DFT results

| formula | space group | system | method | remark | result |
|---|---|---|---|---|---|
| low clinoenstatite magnesium metasilicate | - | electrons | HSE06 with spin–orbit coupling | - | thermoelectric power at 300 K and a carrier density of 1e+18 cm⁻³ -386 uV/K; thermoelectric power at 300 K and a carrier density of 1e+19 cm⁻³ -197 uV/K; thermoelectric power at 300 K and a carrier density of 1e+20 cm⁻³ -60 uV/K |
| tetragonal TbRhSi3 | No. 107 | electrons | r²SCAN with spin–orbit coupling | The undoped crystal's own electrons and holes change the coefficient by 10 μV/K or more up to 10²¹ per cm³ at 300 K, up to 10²¹ at 600 K and up to 10²¹ at 900 K, and the second set's often at heavier doping and lower temperature too. Those values, of which some even have their sign reversed, hang on the overlap, and on giving electrons and holes the same relaxation time. In the DFT code and without spin-orbit coupling, HSE06 gives these bands no gap | thermoelectric power at 300 K and a carrier density of 1e+18 cm⁻³ 3 uV/K; thermoelectric power at 300 K and a carrier density of 1e+19 cm⁻³ 3 uV/K; thermoelectric power at 300 K and a carrier density of 1e+20 cm⁻³ 3 uV/K; thermoelectric power at 300 K and a carrier density of 1e+21 cm⁻³ 4 uV/K |
| tetragonal Al2TeO6 | No. 136 | electrons | HSE06 with spin–orbit coupling | - | thermoelectric power at 300 K and a carrier density of 1e+18 cm⁻³ -390 uV/K; thermoelectric power at 300 K and a carrier density of 1e+19 cm⁻³ -201 uV/K; thermoelectric power at 300 K and a carrier density of 1e+20 cm⁻³ -63 uV/K |
| tetragonal copper tungsten selenide (Cu2WSe4) | No. 121 | holes | HSE06 with spin–orbit coupling | - | thermoelectric power at 300 K and a carrier density of 1e+18 cm⁻³ 537 uV/K; thermoelectric power at 300 K and a carrier density of 1e+19 cm⁻³ 342 uV/K; thermoelectric power at 300 K and a carrier density of 1e+20 cm⁻³ 171 uV/K; thermoelectric power at 300 K and a carrier density of 1e+21 cm⁻³ 64 uV/K |
| Cu3TaSe2S2 | Cmm2 | holes | r²SCAN with spin–orbit coupling | - | thermoelectric power at 300 K and a carrier density of 1e+18 cm⁻³ 546 uV/K; thermoelectric power at 300 K and a carrier density of 1e+19 cm⁻³ 354 uV/K; thermoelectric power at 300 K and a carrier density of 1e+20 cm⁻³ 189 uV/K; thermoelectric power at 300 K and a carrier density of 1e+21 cm⁻³ 72 uV/K |
| triclinic silver(I) dichromate (Ag2Cr2O7) | No. 2 | electrons | r²SCAN with spin–orbit coupling | The undoped crystal's own electrons and holes change the coefficient by 10 μV/K or more up to 10¹⁸ per cm³ at 900 K, and the second set's often at heavier doping and lower temperature too. Those values hang on the gap, and on giving electrons and holes the same relaxation time. r2SCAN usually makes a gap too narrow. HSE06 gives these bands a gap of 2.42 eV; The electrons are so heavy that they may hop rather than move in bands, which the calculation assumes | thermoelectric power at 300 K and a carrier density of 1e+18 cm⁻³ -740 uV/K; thermoelectric power at 300 K and a carrier density of 1e+19 cm⁻³ -542 uV/K; thermoelectric power at 300 K and a carrier density of 1e+20 cm⁻³ -343 uV/K; thermoelectric power at 300 K and a carrier density of 1e+21 cm⁻³ -146 uV/K |
| hexagonal In2BP3O12 | No. 176 | electrons | r²SCAN with spin–orbit coupling | - | thermoelectric power at 300 K and a carrier density of 1e+18 cm⁻³ -420 uV/K; thermoelectric power at 300 K and a carrier density of 1e+19 cm⁻³ -228 uV/K; thermoelectric power at 300 K and a carrier density of 1e+20 cm⁻³ -76 uV/K |
| orthorhombic In2AlN3 | No. 36 | electrons | HSE06 with spin–orbit coupling | - | thermoelectric power at 300 K and a carrier density of 1e+18 cm⁻³ -276 uV/K; thermoelectric power at 300 K and a carrier density of 1e+19 cm⁻³ -109 uV/K; thermoelectric power at 300 K and a carrier density of 1e+20 cm⁻³ -29 uV/K |
| monoclinic Zn2Al2S5 | No. 4 | holes | r²SCAN with spin–orbit coupling | - | thermoelectric power at 300 K and a carrier density of 1e+18 cm⁻³ 596 uV/K; thermoelectric power at 300 K and a carrier density of 1e+19 cm⁻³ 399 uV/K; thermoelectric power at 300 K and a carrier density of 1e+20 cm⁻³ 211 uV/K; thermoelectric power at 300 K and a carrier density of 1e+21 cm⁻³ 77 uV/K |
| orthorhombic BaMg2Ti2O7 | No. 44 | holes | HSE06 with spin–orbit coupling | - | thermoelectric power at 300 K and a carrier density of 1e+18 cm⁻³ 653 uV/K; thermoelectric power at 300 K and a carrier density of 1e+19 cm⁻³ 455 uV/K; thermoelectric power at 300 K and a carrier density of 1e+20 cm⁻³ 259 uV/K; thermoelectric power at 300 K and a carrier density of 1e+21 cm⁻³ 81 uV/K |
| tetragonal bismuth oxysulfide (Bi2O2S) | No. 139 | electrons | HSE06 with spin–orbit coupling | - | thermoelectric power at 300 K and a carrier density of 1e+18 cm⁻³ -308 uV/K; thermoelectric power at 300 K and a carrier density of 1e+19 cm⁻³ -132 uV/K; thermoelectric power at 300 K and a carrier density of 1e+20 cm⁻³ -38 uV/K |
| BaMg2O3 | Immm | electrons | r²SCAN with spin–orbit coupling | - | thermoelectric power at 300 K and a carrier density of 1e+18 cm⁻³ -427 uV/K; thermoelectric power at 300 K and a carrier density of 1e+19 cm⁻³ -235 uV/K; thermoelectric power at 300 K and a carrier density of 1e+20 cm⁻³ -82 uV/K; thermoelectric power at 300 K and a carrier density of 1e+21 cm⁻³ -28 uV/K |
| BaZnZr2N4 | Cmcm | holes | r²SCAN with spin–orbit coupling | The undoped crystal's own electrons and holes change the coefficient by 10 μV/K or more up to 10¹⁹ per cm³ at 900 K, and the second set's often at heavier doping and lower temperature too. Those values hang on the gap, and on giving electrons and holes the same relaxation time. r2SCAN usually makes a gap too narrow. HSE06 gives these bands a gap of 1.49 eV | thermoelectric power at 300 K and a carrier density of 1e+18 cm⁻³ 616 uV/K; thermoelectric power at 300 K and a carrier density of 1e+19 cm⁻³ 419 uV/K; thermoelectric power at 300 K and a carrier density of 1e+20 cm⁻³ 228 uV/K; thermoelectric power at 300 K and a carrier density of 1e+21 cm⁻³ 78 uV/K |
| triclinic bismuth octaborate (Bi2B8O15) | No. 2 | holes | HSE06 with spin–orbit coupling | - | thermoelectric power at 300 K and a carrier density of 1e+18 cm⁻³ 550 uV/K; thermoelectric power at 300 K and a carrier density of 1e+19 cm⁻³ 352 uV/K; thermoelectric power at 300 K and a carrier density of 1e+20 cm⁻³ 158 uV/K; thermoelectric power at 300 K and a carrier density of 1e+21 cm⁻³ 27 uV/K |
| tetragonal ordered Mg0.25Hg0.75Se | No. 121 | holes | r²SCAN with spin–orbit coupling | The undoped crystal's own electrons and holes change the coefficient by 10 μV/K or more up to 10¹⁹ per cm³ at 600 K and up to 10²⁰ at 900 K, and the second set's often at heavier doping and lower temperature too. Those values, of which some even have their sign reversed, hang on the gap, and on giving electrons and holes the same relaxation time. r2SCAN usually makes a gap too narrow. HSE06 gives these bands a gap of 0.69 eV | thermoelectric power at 300 K and a carrier density of 1e+18 cm⁻³ 504 uV/K; thermoelectric power at 300 K and a carrier density of 1e+19 cm⁻³ 319 uV/K; thermoelectric power at 300 K and a carrier density of 1e+20 cm⁻³ 144 uV/K; thermoelectric power at 300 K and a carrier density of 1e+21 cm⁻³ 56 uV/K |
| parkerite-type Rh3Bi2S2 | - | electrons | r²SCAN with spin–orbit coupling | The undoped crystal's own electrons and holes change the coefficient by 10 μV/K or more up to 10²¹ per cm³ at 300 K, up to 10²¹ at 600 K and up to 10²¹ at 900 K, and the second set's often at heavier doping and lower temperature too. Those values, of which some even have their sign reversed, hang on the overlap, and on giving electrons and holes the same relaxation time. r2SCAN can close a real gap | thermoelectric power at 300 K and a carrier density of 1e+18 cm⁻³ 5 uV/K; thermoelectric power at 300 K and a carrier density of 1e+19 cm⁻³ 5 uV/K; thermoelectric power at 300 K and a carrier density of 1e+20 cm⁻³ 5 uV/K; thermoelectric power at 300 K and a carrier density of 1e+21 cm⁻³ 6 uV/K |
| thortveitite-type indium germanate | No. 12 | holes | HSE06 with spin–orbit coupling | - | thermoelectric power at 300 K and a carrier density of 1e+18 cm⁻³ 703 uV/K; thermoelectric power at 300 K and a carrier density of 1e+19 cm⁻³ 505 uV/K; thermoelectric power at 300 K and a carrier density of 1e+20 cm⁻³ 309 uV/K; thermoelectric power at 300 K and a carrier density of 1e+21 cm⁻³ 136 uV/K |
| BaCuScS3 | Cmcm | holes | r²SCAN with spin–orbit coupling | The undoped crystal's own electrons and holes change the coefficient by 10 μV/K or more up to 10¹⁸ per cm³ at 900 K, and the second set's often at heavier doping and lower temperature too. Those values hang on the gap, and on giving electrons and holes the same relaxation time. r2SCAN usually makes a gap too narrow. HSE06 gives these bands a gap of 1.76 eV | thermoelectric power at 300 K and a carrier density of 1e+18 cm⁻³ 488 uV/K; thermoelectric power at 300 K and a carrier density of 1e+19 cm⁻³ 294 uV/K; thermoelectric power at 300 K and a carrier density of 1e+20 cm⁻³ 131 uV/K; thermoelectric power at 300 K and a carrier density of 1e+21 cm⁻³ 55 uV/K |
| monoclinic tricalcium tungstate (Ca3WO6) | No. 12 | electrons | r²SCAN with spin–orbit coupling | - | thermoelectric power at 300 K and a carrier density of 1e+18 cm⁻³ -626 uV/K; thermoelectric power at 300 K and a carrier density of 1e+19 cm⁻³ -428 uV/K; thermoelectric power at 300 K and a carrier density of 1e+20 cm⁻³ -237 uV/K; thermoelectric power at 300 K and a carrier density of 1e+21 cm⁻³ -78 uV/K |
| hexagonal SrBe3O4 | No. 190 | electrons | HSE06 with spin–orbit coupling | - | thermoelectric power at 300 K and a carrier density of 1e+18 cm⁻³ -402 uV/K; thermoelectric power at 300 K and a carrier density of 1e+19 cm⁻³ -211 uV/K; thermoelectric power at 300 K and a carrier density of 1e+20 cm⁻³ -68 uV/K |
| monoclinic Al2Si2O7 | No. 12 | electrons | r²SCAN with spin–orbit coupling | - | thermoelectric power at 300 K and a carrier density of 1e+18 cm⁻³ -384 uV/K; thermoelectric power at 300 K and a carrier density of 1e+19 cm⁻³ -195 uV/K; thermoelectric power at 300 K and a carrier density of 1e+20 cm⁻³ -59 uV/K |
| monoclinic CH3NH3AsO2·H2O | No. 4 | electrons | HSE06 with spin–orbit coupling | - | thermoelectric power at 300 K and a carrier density of 1e+18 cm⁻³ -633 uV/K; thermoelectric power at 300 K and a carrier density of 1e+19 cm⁻³ -435 uV/K; thermoelectric power at 300 K and a carrier density of 1e+20 cm⁻³ -241 uV/K; thermoelectric power at 300 K and a carrier density of 1e+21 cm⁻³ -70 uV/K |
| B2 silver(I) fluoride | - | holes | r²SCAN with spin–orbit coupling | The undoped crystal's own electrons and holes change the coefficient by 10 μV/K or more up to 10²¹ per cm³ at 300 K, up to 10²¹ at 600 K and up to 10²¹ at 900 K, and the second set's often at heavier doping and lower temperature too. Those values, of which some even have their sign reversed, hang on the overlap, and on giving electrons and holes the same relaxation time. r2SCAN can close a real gap. HSE06 gives these bands a gap of 1.18 eV | thermoelectric power at 300 K and a carrier density of 1e+18 cm⁻³ -22 uV/K; thermoelectric power at 300 K and a carrier density of 1e+19 cm⁻³ -18 uV/K; thermoelectric power at 300 K and a carrier density of 1e+20 cm⁻³ 29 uV/K; thermoelectric power at 300 K and a carrier density of 1e+21 cm⁻³ 135 uV/K |
| monoclinic LaCoC2 | No. 9 | electrons | HSE06 with spin–orbit coupling | - | thermoelectric power at 300 K and a carrier density of 1e+18 cm⁻³ -497 uV/K; thermoelectric power at 300 K and a carrier density of 1e+19 cm⁻³ -342 uV/K; thermoelectric power at 300 K and a carrier density of 1e+20 cm⁻³ -157 uV/K; thermoelectric power at 300 K and a carrier density of 1e+21 cm⁻³ -49 uV/K |
| orthorhombic Ba2OI2 | No. 72 | holes | r²SCAN with spin–orbit coupling | - | thermoelectric power at 300 K and a carrier density of 1e+18 cm⁻³ 549 uV/K; thermoelectric power at 300 K and a carrier density of 1e+19 cm⁻³ 355 uV/K; thermoelectric power at 300 K and a carrier density of 1e+20 cm⁻³ 186 uV/K; thermoelectric power at 300 K and a carrier density of 1e+21 cm⁻³ 81 uV/K |
| trigonal BaZrV2O8 | No. 164 | holes | r²SCAN with spin–orbit coupling | - | thermoelectric power at 300 K and a carrier density of 1e+18 cm⁻³ 634 uV/K; thermoelectric power at 300 K and a carrier density of 1e+19 cm⁻³ 436 uV/K; thermoelectric power at 300 K and a carrier density of 1e+20 cm⁻³ 239 uV/K; thermoelectric power at 300 K and a carrier density of 1e+21 cm⁻³ 87 uV/K |
| Ca6Sn2NF | Fm-3m | holes | HSE06 with spin–orbit coupling | - | thermoelectric power at 300 K and a carrier density of 1e+18 cm⁻³ 337 uV/K; thermoelectric power at 300 K and a carrier density of 1e+19 cm⁻³ 159 uV/K; thermoelectric power at 300 K and a carrier density of 1e+20 cm⁻³ 58 uV/K |
| Cd4Al6MoO16 | I-43m | electrons | r²SCAN with spin–orbit coupling | - | thermoelectric power at 300 K and a carrier density of 1e+18 cm⁻³ -409 uV/K; thermoelectric power at 300 K and a carrier density of 1e+19 cm⁻³ -218 uV/K; thermoelectric power at 300 K and a carrier density of 1e+20 cm⁻³ -71 uV/K |
| monoclinic Ge3TeSe2 | No. 11 | electrons | HSE06 with spin–orbit coupling | - | thermoelectric power at 300 K and a carrier density of 1e+18 cm⁻³ -391 uV/K; thermoelectric power at 300 K and a carrier density of 1e+19 cm⁻³ -204 uV/K; thermoelectric power at 300 K and a carrier density of 1e+20 cm⁻³ -68 uV/K; thermoelectric power at 300 K and a carrier density of 1e+21 cm⁻³ -49 uV/K |
| CaGa2S4 | Cccm | holes | HSE06 with spin–orbit coupling | - | thermoelectric power at 300 K and a carrier density of 1e+18 cm⁻³ 590 uV/K; thermoelectric power at 300 K and a carrier density of 1e+19 cm⁻³ 393 uV/K; thermoelectric power at 300 K and a carrier density of 1e+20 cm⁻³ 210 uV/K; thermoelectric power at 300 K and a carrier density of 1e+21 cm⁻³ 62 uV/K |
| CuPt-ordered In0.5Ga0.5As | - | electrons | HSE06 with spin–orbit coupling | - | thermoelectric power at 300 K and a carrier density of 1e+18 cm⁻³ -122 uV/K; thermoelectric power at 300 K and a carrier density of 1e+19 cm⁻³ -41 uV/K |
| triclinic C4H12CaO10 | No. 2 | holes | r²SCAN with spin–orbit coupling | The holes are so heavy that they may hop rather than move in bands, which the calculation assumes | thermoelectric power at 300 K and a carrier density of 1e+18 cm⁻³ 699 uV/K; thermoelectric power at 300 K and a carrier density of 1e+19 cm⁻³ 501 uV/K; thermoelectric power at 300 K and a carrier density of 1e+20 cm⁻³ 302 uV/K; thermoelectric power at 300 K and a carrier density of 1e+21 cm⁻³ 99 uV/K |